Within DFT-r2SCAN, Mn<sub>2</sub>CuGa<sub>4</sub> (I4/mmm) is found to have a site moments (Mn) of 3.21 μB, a site moments (Cu) of -0.04 μB and a site moments (Ga) of -0.09 μB.